{"compound": "Bi3In5S12", "space_group": "#12", "method": "HSE06 with spin–orbit coupling", "Seebeck coefficient along the most conductive principal axis at 900 K without doping [μV/K]": -810, "900 K undoped thermopower along the axis of second-highest σ [μV/K]": 21, "Seebeck coefficient α without doping (third most conductive axis, T = 900 K) [μV/K]": -411}
{"compound": "TaO2", "space_group": "I41/a", "method": "r2SCAN with spin–orbit coupling", "remark": "The undoped crystal's own electrons and holes change the coefficient by 10 μV/K or more up to 10¹⁸ per cm³ at 300 K, up to 10²⁰ at 600 K and up to 10²⁰ at 900 K, and the second set's often at heavier doping and lower temperature too. Those values, of which some even have their sign reversed, hang on the gap, and on giving electrons and holes the same relaxation time. r2SCAN usually makes a gap too narrow. HSE06 gives these bands a gap of 1.07 eV", "thermopower S (undoped, a direction, 300 K) [μV/K]": -659, "thermopower S (undoped, a direction, 600 K) [μV/K]": -410, "thermopower S (undoped, a direction, 900 K) [μV/K]": -323, "intrinsic S_cc(600 K) [μV/K]": 18, "intrinsic S_cc(900 K) [μV/K]": -15}
{"compound": "Al2BiAs", "space_group": "I-42d", "method": "r2SCAN with spin–orbit coupling", "remark": "The undoped crystal's own electrons and holes change the coefficient by 10 μV/K or more up to 10¹⁸ per cm³ at 900 K, and the second set's often at heavier doping and lower temperature too. Those values hang on the gap, and on giving electrons and holes the same relaxation time. r2SCAN usually makes a gap too narrow. HSE06 gives these bands a gap of 1.08 eV", "thermopower S (undoped, a direction, 600 K) [μV/K]": -362, "thermopower S (undoped, a direction, 900 K) [μV/K]": -259, "intrinsic S_cc(600 K) [μV/K]": -70, "intrinsic S_cc(900 K) [μV/K]": -44}
{"compound": "Ag2CdSnTe2Se2", "space_group": "#42", "method": "r2SCAN with spin–orbit coupling", "remark": "The undoped crystal's own electrons and holes change the coefficient by 10 μV/K or more up to 10¹⁹ per cm³ at 300 K, up to 10²⁰ at 600 K and up to 10²⁰ at 900 K, and the second set's often at heavier doping and lower temperature too. Those values, of which some even have their sign reversed, hang on the gap, and on giving electrons and holes the same relaxation time. r2SCAN usually makes a gap too narrow. HSE06 gives these bands a gap of 0.35 eV", "thermopower S (undoped, a direction, 300 K) [μV/K]": 25, "thermopower S (undoped, a direction, 600 K) [μV/K]": 54, "thermopower S (undoped, a direction, 900 K) [μV/K]": 65, "intrinsic Seebeck coefficient along the b axis at 300 K [μV/K]": -113, "intrinsic Seebeck coefficient along the b axis at 600 K [μV/K]": -140, "intrinsic Seebeck coefficient along the b axis at 900 K [μV/K]": -162}